Simulation summary

BaAuScSe3 in P21/m by HSE06+SOC => undoped carriers of each sign (600 K) 1.3e+16 per cm³, undoped carriers of each sign (900 K) 3.9e+17 per cm³
Si2Te3S in Cm by r2SCAN+SOC (remark: The undoped crystal's own electrons and holes change the coefficient by 10 μV/K or more up to 10¹⁹ per cm³ at 900 K, and the second set's often at heavier doping and lower temperature too. Those values hang on the gap, and on giving electrons and holes the same relaxation time. r2SCAN usually makes a gap too narrow. HSE06 gives these bands a gap of 1.38 eV) => undoped carriers of each sign (600 K) 1.4e+16 per cm³, undoped carriers of each sign (900 K) 5.3e+17 per cm³
BaAgVS4 in P21/m by r2SCAN+SOC (remark: The undoped crystal's own electrons and holes change the coefficient by 10 μV/K or more up to 10¹⁸ per cm³ at 900 K, and the second set's often at heavier doping and lower temperature too. Those values hang on the gap, and on giving electrons and holes the same relaxation time. r2SCAN usually makes a gap too narrow) => undoped carriers of each sign (600 K) 5.1e+15 per cm³, undoped carriers of each sign (900 K) 4.5e+17 per cm³
Cu2HgSnTeSe3 in Cm by r2SCAN+SOC (remark: The undoped crystal's own electrons and holes change the coefficient by 10 μV/K or more up to 10²⁰ per cm³ at 300 K, up to 10²⁰ at 600 K and up to 10²⁰ at 900 K, and the second set's often at heavier doping and lower temperature too. Those values, of which some even have their sign reversed, hang on the overlap, and on giving electrons and holes the same relaxation time. r2SCAN can close a real gap) => undoped carriers of each sign (300 K) 1.3e+19 per cm³, undoped carriers of each sign (600 K) 2.9e+19 per cm³, undoped carriers of each sign (900 K) 5.6e+19 per cm³